Simulation summary

[r²SCAN] Mn2VTa3Ti4 (Amm2): unit cell volume (Z = 2) = 309.8 Å³
[r2SCAN+rVV10] GaIn3S4 (Pm): unit cell volume = 183.0 Å³, number of formula units Z = 1
[r²SCAN] Mn3Ge (Cmcm): unit cell volume = 239.8 Å³, number of atoms in the cell = 16
[r²SCAN] ReWB4 (Pmma): unit cell volume = 111.4 Å³, number of formula units Z = 2
[r²SCAN] InAg5 (C2/m): unit cell volume = 215.8 Å³, number of atoms in the cell = 12
[MACE-MPA-0 (machine-learned potential)] LaSbSc2O6 (R32): unit cell volume (hexagonal axes) = 402.7 Å³, number of atoms in the cell = 30
[r²SCAN] HgAu2Th (Pmmn): unit cell volume (8 atoms) = 180.3 Å³, volume per atom = 22.54 Å³
[B3LYP] double perovskite TaAlCa2O6: unit cell volume (Z = 2) = 225.8 Å³, volume per atom = 11.29 Å³